Ca2TiO4 [#62] was studied in r2SCAN meta-GGA, where its Fröhlich α (electrons) equals 2.85, its polaron binding energy E_pol (electron) equals 204 meV, its electron polaron effective mass equals 2.0 m0, its hole–LO-phonon Fröhlich coupling αh equals 5.44, its polaron binding energy Ep (holes) equals 404 meV and its average longitudinal optical (LO) phonon energy equals 69 meV.